Calculated properties

At the r2SCAN+rVV10 with HSE06 band edges level, orthorhombic HfGeTe4(010) deposited on cubic ZnSe(110) shows a VBM of the film relative to the substrate of 0.970 eV and a CBM of the film relative to the substrate of -0.720 eV.
At the r2SCAN+rVV10 with dielectric-dependent hybrid r2SCAN band edges level, F-43m AlAs(110) on I-42d ZnSnAs2(110) (remark: not checked against measurements) shows a VBM of the film relative to the substrate of -0.85 eV and a CBM of the film relative to the substrate of 0.76 eV.
At the r2SCAN+rVV10 with HSE06 band edges level, cubic Rb2O(111) deposited on rhombohedral MgPSe3(0001) shows a VBM of the film relative to the substrate of 1.06 eV and a CBM of the film relative to the substrate of 0.808 eV.
According to hybrid DFT (HSE06), tetragonal ZnSiAs2(110) deposited on tetragonal ZnSnP2(110) (remark: not checked against measurements) has a VBM of the film relative to the substrate of 0.18 eV and a CBM of the film relative to the substrate of 0.15 eV.
At the r2SCAN+rVV10 with HSE06 band edges level, rhombohedral AgScO2(0001) deposited on benitoite-type BaTiSi3O9(0001) shows a VBM of the film relative to the substrate of 1.89 eV and a CBM of the film relative to the substrate of 0.34 eV.
At the r2SCAN+rVV10 with HSE06 band edges level, rhombohedral Ba3Nb2O8(0001) deposited on InSe(0001) [P-6m2] shows a VBM of the film relative to the substrate of -0.271 eV and a CBM of the film relative to the substrate of 4.82 eV.
According to r2SCAN+rVV10 with dielectric-dependent hybrid r2SCAN band edges, tetragonal CdSnP2(100) deposited on tetragonal InGaAs2(001) [zincblende (100)], lattice match 3 (remark: not checked against measurements) has a VBM of the film relative to the substrate of -0.39 eV and a CBM of the film relative to the substrate of 0.31 eV.
At the r2SCAN+rVV10 with HSE06 band edges level, cubic SrTiO3(110) deposited on orthorhombic InGaN2(100) [wurtzite (11-20)] shows a VBM of the film relative to the substrate of -1.64 eV and a CBM of the film relative to the substrate of 0.10 eV.
According to r2SCAN+rVV10 with HSE06 band edges, trigonal BaZnO2(10-10) deposited on trigonal CuScS2(11-20) has a VBM of the film relative to the substrate of -1.57 eV and a CBM of the film relative to the substrate of 0.56 eV.
According to r2SCAN+rVV10 with HSE06 band edges, Fd-3m Si(100) on I41/a BaMoO4(001) has a VBM of the film relative to the substrate of 4.25 eV and a CBM of the film relative to the substrate of -0.16 eV.
At the r2SCAN+rVV10 with HSE06 band edges level, I41/a BaWO4(001) on Pa-3 RuS2(100) shows a VBM of the film relative to the substrate of -2.94 eV and a CBM of the film relative to the substrate of 1.53 eV.
At the r2SCAN+rVV10 with HSE06 band edges level, rhombohedral YOF(0001) deposited on orthorhombic PtO2(100) shows a VBM of the film relative to the substrate of -1.28 eV and a CBM of the film relative to the substrate of 3.27 eV.
At the r2SCAN+rVV10 with HSE06 band edges level, cubic InAs(110) deposited on rhombohedral CuGaO2(01-12) shows a VBM of the film relative to the substrate of 0.692 eV and a CBM of the film relative to the substrate of -1.46 eV.
At the r2SCAN+rVV10 with HSE06 band edges level, fluorite CaF2(111) deposited on tetragonal Ca4As2O(001) shows a VBM of the film relative to the substrate of -6.32 eV and a CBM of the film relative to the substrate of 1.32 eV.
At the r2SCAN+rVV10 with HSE06 band edges level, anti-Ruddlesden-Popper Ca4P2O(001) deposited on PbFCl-type NdSF(001) (remark: 4f levels left out) shows a VBM of the film relative to the substrate of 1.95 eV and a CBM of the film relative to the substrate of 1.93 eV.
According to r2SCAN+rVV10 with HSE06 band edges, Pbam PbZrO3(011) on Pna21 BeSiN2(100) has a VBM of the film relative to the substrate of 0.09 eV and a CBM of the film relative to the substrate of -2.88 eV.
At the r2SCAN+rVV10 level, cubic GaSb(110) deposited on tetragonal InGaSb2(100) [zincblende (110)], lattice match 3 (remark: this method missed its lab check) shows a VBM of the film relative to the substrate of -0.05 eV and a CBM of the film relative to the substrate of 0.39 eV.
At the r2SCAN+rVV10 with HSE06 band edges level, cubic AlAs(110) deposited on cubic Lu2O3(110) shows a VBM of the film relative to the substrate of 2.29 eV and a CBM of the film relative to the substrate of -1.45 eV.
According to r2SCAN+rVV10 with HSE06 band edges, monoclinic SrNb2O6(010) deposited on orthorhombic BaCl2(101) has a VBM of the film relative to the substrate of 0.300 eV and a CBM of the film relative to the substrate of -1.44 eV.
According to r2SCAN+rVV10 with HSE06 band edges, rhombohedral YOF(0001) deposited on rhombohedral MoS2(0001) has a VBM of the film relative to the substrate of -1.98 eV and a CBM of the film relative to the substrate of 3.27 eV.
At the r2SCAN+rVV10 with HSE06 band edges level, tetragonal MgF2(110) deposited on cubic KMgF3(100) shows a VBM of the film relative to the substrate of -0.288 eV and a CBM of the film relative to the substrate of -0.454 eV.
At the r2SCAN+rVV10 with HSE06 band edges level, cubic Cs2SnCl6(110) deposited on orthorhombic GdAlO3(100) (remark: 4f levels left out) shows a VBM of the film relative to the substrate of -1.01 eV and a CBM of the film relative to the substrate of -3.92 eV.
At the r2SCAN+rVV10 with HSE06 band edges level, tetragonal PtS(110) deposited on orthorhombic Mg2SiO4(100) shows a VBM of the film relative to the substrate of 3.42 eV and a CBM of the film relative to the substrate of -1.80 eV.
According to r2SCAN+rVV10 with HSE06 band edges, tetragonal MgF2(100) deposited on cubic CaO(100) has a VBM of the film relative to the substrate of -5.81 eV and a CBM of the film relative to the substrate of -1.49 eV.
At the r2SCAN+rVV10 with HSE06 band edges level, tetragonal ZnSnAs2(101) deposited on orthorhombic PdF4(110) shows a VBM of the film relative to the substrate of 2.02 eV and a CBM of the film relative to the substrate of -0.29 eV.
According to r2SCAN+rVV10 with HSE06 band edges, rhombohedral MgPdF6(11-20) deposited on monoclinic In2Ge2O7(110) has a VBM of the film relative to the substrate of -1.70 eV and a CBM of the film relative to the substrate of -1.34 eV.
At the r2SCAN+rVV10 with HSE06 band edges level, orthorhombic P(010) deposited on rhombohedral InF3(0001) shows a VBM of the film relative to the substrate of 5.48 eV and a CBM of the film relative to the substrate of -0.56 eV.
At the r2SCAN+rVV10 with HSE06 band edges level, P63/mmc InGaO3(0001) on Fd-3m Ag2MoO4(111) shows a VBM of the film relative to the substrate of -1.76 eV and a CBM of the film relative to the substrate of -1.96 eV.
According to r2SCAN+rVV10 with HSE06 band edges, tetragonal NiSi3P4(102) deposited on trigonal BaSb2O6(10-11) has a VBM of the film relative to the substrate of 3.17 eV and a CBM of the film relative to the substrate of -0.79 eV.
According to r2SCAN+rVV10 with HSE06 band edges, Ia-3 Pr2O3(110) on Pnma GdScO3(100) (remark: 4f levels left out) has a VBM of the film relative to the substrate of -0.0267 eV and a CBM of the film relative to the substrate of -1.26 eV.
At the r2SCAN+rVV10 with HSE06 band edges level, Pnma SrTa2O6(100) on F-43m ZnSe(110) shows a VBM of the film relative to the substrate of -3.71 eV and a CBM of the film relative to the substrate of -1.25 eV.
In the lab, the interface of SnO2 with SrTiO3 shows a valence band offset of 0.85 eV (SrTiO3's edge is the higher). According to r2SCAN+rVV10 with HSE06 band edges, Pm-3m SrTiO3(110) on P42/mnm SnO2(110) has a VBM of the film relative to the substrate of 0.927 eV and a CBM of the film relative to the substrate of 1.41 eV.